First-principles data

[DFT-r2SCAN] PdPt (Pmmn): E_hull = 15 meV atom⁻¹, cohesive energy per atom = 4.92 eV per atom, Fermi-level density of states = 1.34 per eV per atom, unenhanced Sommerfeld coefficient γ = 6.32 mJ/(mol K²), crystallographic density Dx = 16.55 g/cm^3, formation enthalpy with spin-orbit coupling = -0.030 eV per atom
[DFT-r2SCAN] Ba2Mg15Ag2 (R-3m): E_hull = 63 meV atom⁻¹, cohesive energy per atom = 1.92 eV per atom, Fermi-level density of states = 0.50 per eV per atom, unenhanced Sommerfeld coefficient γ = 22.4 mJ/(mol K²), crystallographic density Dx = 2.92 g/cm^3
[DFT-r2SCAN] YFe2Co2B (Cmm2): E_hull = 90 meV atom⁻¹, cohesive energy per atom = 5.08 eV per atom, Fermi-level density of states = 0.40 per eV per atom, unenhanced Sommerfeld coefficient γ = 5.64 mJ/(mol K²), crystallographic density Dx = 7.10 g/cm^3
[DFT-r2SCAN] La2Mo2C3 (P21/c): E_hull = 0.0 meV atom⁻¹, cohesive energy per atom = 6.28 eV per atom, Fermi-level density of states = 0.41 per eV per atom, unenhanced Sommerfeld coefficient γ = 6.79 mJ/(mol K²), crystallographic density Dx = 7.32 g/cm^3
[DFT-r2SCAN] La2Zn3Al5 (P-4m2): E_hull = 33 meV atom⁻¹, cohesive energy per atom = 3.48 eV per atom, Fermi-level density of states = 0.22 per eV per atom, unenhanced Sommerfeld coefficient γ = 5.2 mJ/(mol K²), crystallographic density Dx = 5.01 g/cm^3
[r²SCAN+rVV10] Bi2InTe4 (R-3m): E_hull = 36 meV atom⁻¹, cohesive energy per atom = 2.82 eV per atom, Fermi-level density of states = 0.47 per eV per atom, unenhanced Sommerfeld coefficient γ = 7.70 mJ/(mol K²), crystallographic density Dx = 7.36 g/cm^3, formation enthalpy with spin-orbit coupling = -0.229 eV per atom
[DFT-r2SCAN] cubic perovskite CaNiH3: E_hull = 0.0 meV atom⁻¹, cohesive energy per atom = 3.27 eV per atom, Fermi-level density of states = 0.16 per eV per atom, unenhanced Sommerfeld coefficient γ = 1.90 mJ/(mol K²), crystallographic density Dx = 3.94 g/cm^3
[DFT-r2SCAN] CaNiPtGe2 (I-4m2): E_hull = 36 meV atom⁻¹, cohesive energy per atom = 4.70 eV per atom, Fermi-level density of states = 0.57 per eV per atom, unenhanced Sommerfeld coefficient γ = 6.75 mJ/(mol K²), crystallographic density Dx = 8.26 g/cm^3, formation enthalpy with spin-orbit coupling = -0.658 eV per atom
[DFT-r2SCAN] Ti2NbPd9 (P4/mmm): E_hull = 53 meV atom⁻¹, cohesive energy per atom = 4.93 eV per atom, Fermi-level density of states = 0.68 per eV per atom, unenhanced Sommerfeld coefficient γ = 19.3 mJ/(mol K²), crystallographic density Dx = 10.59 g/cm^3
[DFT-r2SCAN] Tl3Cu2Cl4F2 (I4/mmm): E_hull = 92 meV atom⁻¹, cohesive energy per atom = 3.08 eV per atom, Fermi-level density of states = 0.10 per eV per atom, unenhanced Sommerfeld coefficient γ = 2.8 mJ/(mol K²), crystallographic density Dx = 5.88 g/cm^3, formation enthalpy with spin-orbit coupling = -1.123 eV per atom
[DFT-r2SCAN] ZrPd7As2 (I4/mmm): E_hull = 12 meV atom⁻¹, cohesive energy per atom = 4.58 eV per atom, Fermi-level density of states = 0.45 per eV per atom, unenhanced Sommerfeld coefficient γ = 10.6 mJ/(mol K²), crystallographic density Dx = 9.92 g/cm^3
[DFT-r2SCAN] EuAcPd4 (F-43m): E_hull = 18 meV atom⁻¹, cohesive energy per atom = 4.46 eV per atom, Fermi-level density of states = 0.65 per eV per atom, unenhanced Sommerfeld coefficient γ = 9.18 mJ/(mol K²), crystallographic density Dx = 10.94 g/cm^3, formation enthalpy with spin-orbit coupling = -0.778 eV per atom
[DFT-r2SCAN] VPd3Au2 (Cmmm): E_hull = 0.0 meV atom⁻¹, cohesive energy per atom = 4.18 eV per atom, Fermi-level density of states = 0.53 per eV per atom, unenhanced Sommerfeld coefficient γ = 7.50 mJ/(mol K²), crystallographic density Dx = 13.56 g/cm^3, formation enthalpy with spin-orbit coupling = -0.221 eV per atom
[DFT-r2SCAN] Nb2MnPt3 (Cmmm): E_hull = 106 meV atom⁻¹, cohesive energy per atom = 6.14 eV per atom, Fermi-level density of states = 0.58 per eV per atom, unenhanced Sommerfeld coefficient γ = 8.28 mJ/(mol K²), crystallographic density Dx = 14.6 g/cm^3, formation enthalpy with spin-orbit coupling = -0.612 eV per atom
[DFT-r2SCAN] BaCuSn4 (Cmcm): E_hull = 99 meV atom⁻¹, cohesive energy per atom = 3.42 eV per atom, Fermi-level density of states = 0.41 per eV per atom, unenhanced Sommerfeld coefficient γ = 5.76 mJ/(mol K²), crystallographic density Dx = 6.97 g/cm^3, formation enthalpy with spin-orbit coupling = -0.252 eV per atom
[DFT-r2SCAN] LaFeGe2 (P-1): E_hull = 45 meV atom⁻¹, cohesive energy per atom = 4.64 eV per atom, Fermi-level density of states = 0.41 per eV per atom, unenhanced Sommerfeld coefficient γ = 3.84 mJ/(mol K²), crystallographic density Dx = 6.97 g/cm^3
[DFT-r2SCAN] CrAu8Zn2 (C2/m): E_hull = 14 meV atom⁻¹, cohesive energy per atom = 3.20 eV per atom, Fermi-level density of states = 0.30 per eV per atom, unenhanced Sommerfeld coefficient γ = 7.9 mJ/(mol K²), crystallographic density Dx = 15.89 g/cm^3, formation enthalpy with spin-orbit coupling = -0.132 eV per atom
[DFT-r2SCAN] Nb2Ni3Ga (Fmmm): E_hull = 56 meV atom⁻¹, cohesive energy per atom = 5.24 eV per atom, Fermi-level density of states = 0.56 per eV per atom, unenhanced Sommerfeld coefficient γ = 7.92 mJ/(mol K²), crystallographic density Dx = 8.95 g/cm^3
[DFT-r2SCAN] ScTaB4 (Immm): E_hull = 0.0 meV atom⁻¹, cohesive energy per atom = 7.07 eV per atom, Fermi-level density of states = 0.11 per eV per atom, unenhanced Sommerfeld coefficient γ = 1.62 mJ/(mol K²), crystallographic density Dx = 7.96 g/cm^3, formation enthalpy with spin-orbit coupling = -0.946 eV per atom
[DFT-r2SCAN] Zr5AgIn3 (P63/mcm): E_hull = 30 meV atom⁻¹, cohesive energy per atom = 4.59 eV per atom, Fermi-level density of states = 0.94 per eV per atom, unenhanced Sommerfeld coefficient γ = 19.89 mJ/(mol K²), crystallographic density Dx = 7.64 g/cm^3
[DFT-r2SCAN] CoGa2Al6 (P-62m): E_hull = 54 meV atom⁻¹, cohesive energy per atom = 3.67 eV per atom, Fermi-level density of states = 0.26 per eV per atom, unenhanced Sommerfeld coefficient γ = 5.58 mJ/(mol K²), crystallographic density Dx = 4.25 g/cm^3
[DFT-r2SCAN] CePt4In (F-43m): E_hull = 7 meV atom⁻¹, cohesive energy per atom = 5.72 eV per atom, Fermi-level density of states = 0.81 per eV per atom, unenhanced Sommerfeld coefficient γ = 11.40 mJ/(mol K²), crystallographic density Dx = 15.53 g/cm^3, formation enthalpy with spin-orbit coupling = -0.852 eV per atom; vs experiment: Sommerfeld coefficient 1752 mJ/(mol K²) (value reached at low temperature)
[DFT-r2SCAN] VPd5Zn4 (P4/mmm): E_hull = 8 meV atom⁻¹, cohesive energy per atom = 3.63 eV per atom, Fermi-level density of states = 0.31 per eV per atom, unenhanced Sommerfeld coefficient γ = 7.3 mJ/(mol K²), crystallographic density Dx = 9.97 g/cm^3
[DFT-r2SCAN] Ti2CuZn (P4/mmm): E_hull = 41 meV atom⁻¹, cohesive energy per atom = 3.85 eV per atom, Fermi-level density of states = 0.68 per eV per atom, unenhanced Sommerfeld coefficient γ = 6.44 mJ/(mol K²), crystallographic density Dx = 6.30 g/cm^3
[DFT-r2SCAN] Ti6NS2 (C2/m): E_hull = 37 meV atom⁻¹, cohesive energy per atom = 5.57 eV per atom, Fermi-level density of states = 0.63 per eV per atom, unenhanced Sommerfeld coefficient γ = 13.41 mJ/(mol K²), crystallographic density Dx = 4.97 g/cm^3
[DFT-r2SCAN] Tm6Mn23 (Fm-3m): E_hull = 0.0 meV atom⁻¹, Fermi-level density of states = 0.44 per eV per atom, unenhanced Sommerfeld coefficient γ = 30.2 mJ/(mol K²), crystallographic density Dx = 7.56 g/cm^3, total magnetic moment without the 4f contribution = 34.78 μB per formula unit
[DFT-r2SCAN] YScSn (P4/nmm): E_hull = 12 meV atom⁻¹, cohesive energy per atom = 4.55 eV per atom, Fermi-level density of states = 0.66 per eV per atom, unenhanced Sommerfeld coefficient γ = 4.71 mJ/(mol K²), crystallographic density Dx = 5.27 g/cm^3, formation enthalpy with spin-orbit coupling = -0.752 eV per atom
[DFT-r2SCAN] ZrTaMnRu (P4mm): E_hull = 96 meV atom⁻¹, cohesive energy per atom = 6.12 eV per atom, Fermi-level density of states = 0.23 per eV per atom, unenhanced Sommerfeld coefficient γ = 2.16 mJ/(mol K²), crystallographic density Dx = 11.29 g/cm^3, formation enthalpy with spin-orbit coupling = -0.335 eV per atom
[DFT-r2SCAN] Au3GeBi2 (Imm2): E_hull = 87 meV atom⁻¹, cohesive energy per atom = 3.04 eV per atom, Fermi-level density of states = 0.38 per eV per atom, unenhanced Sommerfeld coefficient γ = 5.34 mJ/(mol K²), crystallographic density Dx = 13.21 g/cm^3, formation enthalpy with spin-orbit coupling = 0.117 eV per atom
[DFT-r2SCAN] La3GaGe (Pmmn): E_hull = 77 meV atom⁻¹, cohesive energy per atom = 4.38 eV per atom, Fermi-level density of states = 0.66 per eV per atom, unenhanced Sommerfeld coefficient γ = 7.75 mJ/(mol K²), crystallographic density Dx = 6.33 g/cm^3
[DFT-r2SCAN] Ba9Mg4N (I4/m): E_hull = 50 meV atom⁻¹, cohesive energy per atom = 2.28 eV per atom, Fermi-level density of states = 0.76 per eV per atom, unenhanced Sommerfeld coefficient γ = 25.2 mJ/(mol K²), crystallographic density Dx = 3.51 g/cm^3
[DFT-r2SCAN] Y2SnN (P63/mmc): E_hull = 102 meV atom⁻¹, cohesive energy per atom = 5.38 eV per atom, Fermi-level density of states = 0.29 per eV per atom, unenhanced Sommerfeld coefficient γ = 2.72 mJ/(mol K²), crystallographic density Dx = 6.20 g/cm^3, formation enthalpy with spin-orbit coupling = -1.305 eV per atom